compound, symmetry, case, theory, remark, result
zinc-blende indium(III) arsenide, F-43m, -, r2SCAN+rVV10 with HSE06 band edges, -, p type limit above valence band -0.75 eV; n type limit below conduction band -1.23 eV
Ga2V2O7, C2/m, "(110) facet, 9.7 Å thin film", hybrid DFT (HSE06), doubtful: it includes the strain energy of another functional's geometry, surface energy 0.44 J/m2
Ba2BiScO5, Cmc21, -, DFT (r2SCAN), -, "electrons per atom (filled shells, Sc 3d) 1.3; band centre from the valence band top (filled shells, Sc 3d) -2.46 eV; electrons per atom (filled shells, O 2p) 5.2; band centre from the valence band top (filled shells, O 2p) -1.96 eV"
PdCuAg14, Amm2, -, DFT (r2SCAN), -, "electrons per atom (filled shells, Pd 4d) 9.6; band centre from the Fermi level (filled shells, Pd 4d) -2.21 eV; electrons per atom (filled shells, Cu 3d) 9.8; band centre from the Fermi level (filled shells, Cu 3d) -2.21 eV; electrons per atom (filled shells, Ag 4d) 9.9; band centre from the Fermi level (filled shells, Ag 4d) -4.73 eV"
ZnBeTe2, Pmc21, -, r2SCAN+rVV10, -, electron density of states mass 0.48 m_e; effective density of conduction states at 300 K 8.2e+18 per cm³; distance to the next conduction band 0.17 eV; hole mass 0.51 m_e; hole density of states mass 0.63 m_e; effective density of valence states at 300 K 1.2e+19 per cm³
GaBiS4, Cmmm, -, DFT-PBEsol, -, volume 22.7 Å³/atom
SrCr2As2, I4/mmm, "(103) surface, ending in Cr over As", DFT (r2SCAN), -, surface energy 0.77 J/m2
RbNa5H6, P-62m, -, RPA@r2SCAN, -, formation energy -0.23 eV/atom
Sr2PdPt2, Immm, -, DFT (r2SCAN), -, field gradient Vzz (Sr) -5.69 ×10²¹ V/m²; field gradient's asymmetry (Sr) 0.62; quadrupole coupling size (Sr) 42.0 MHz; highest NQR line (Sr) 6.77 MHz; field gradient Vzz (Pd) 7.03 ×10²¹ V/m²; field gradient's asymmetry (Pd) 0.87
Sc5Ir6Al, Immm, -, DFT (r2SCAN), -, bulk modulus 190 GPa
Lu3BC3, Cmcm, free holes, r2SCAN+SOC, "The undoped crystal's own electrons and holes change the coefficient by 10 μV/K or more up to 10²¹ per cm³ at 300 K, up to 10²¹ at 600 K and up to 10²¹ at 900 K, and the second set's often at heavier doping and lower temperature too. Those values, of which some even have their sign reversed, hang on the overlap, and on giving electrons and holes the same relaxation time. r2SCAN can close a real gap", Seebeck coefficient at 900 K (doping 1e+21 per cm³) 7 μV/K
Ba3Zn7O10, Pmmm, -, a symmetry test for piezoelectricity, -, "largest coupling of a longitudinal thickness vibration 0.0 %; largest longitudinal piezoelectric strain coefficient 0.0 pC/N; size of the longitudinal piezoelectric coefficient d along c 0.0 pC/N; largest longitudinal piezoelectric stress coefficient 0.00 C/m²; largest transverse coefficient e31,f of a clamped film 0.00 C/m²; largest longitudinal piezoelectric voltage coefficient 0.0 mV m/N"
Cd3InGa2Sb3S3, Cm, -, DFT-PBEsol, -, transverse speed of sound in a polycrystal 2.059 km/s; elastic Debye temperature 226.9 K
AgBS2, C2/c, "(13-1) surface, ending in S over B", r2SCAN+rVV10, -, theoretical gap at face 1.66 eV
CsPuSnCl6, C2, -, r2SCAN+rVV10, -, energy above hull 72 meV/atom; cohesive energy 3.76 eV/atom; density 3.58 g/cm³; formation energy with spin-orbit coupling -1.984 eV/atom
a-Si0.4N0.4O0.2, -, Cd on the Si site (CdSi), hybrid DFT (HSE06), this method missed its lab check in oxides; a learned potential made the glass, standard deviation over sites of the vertical level above valence band (charge -1 to -2) 0.73 eV